Simulation summary

## NbScF7 (#139)
HSE06+D3 results
cell volume V (Z = 4): 463.3 Å³

## BaCu3O4 (Cmmm)
HSE06 results
cell volume V (Z = 2): 240.6 Å³

## Ni2CuO3 (#15)
r²SCAN+U results
cell volume V (24 atoms): 224.2 Å³

## ScYAg2O4 (#58)
PBE results
cell volume V: 247.0 Å³
number of formula units Z: 2